Calculated properties

formula	symmetry	method	energy above the convex hull [meV per atom]	atomization energy per atom [eV/atom]	density of states at the Fermi level [per eV per atom]	band value of the electronic specific heat coefficient [mJ/(mol K²)]	calculated density [g/cc]
Al8MgSr3	R3m, rhombohedral	r2SCAN meta-GGA	73	3.18	0.48	13.4	3.11
C14 Laves phase Cr2Ti	-	r2SCAN meta-GGA	103	3.78	0.53	3.78	6.35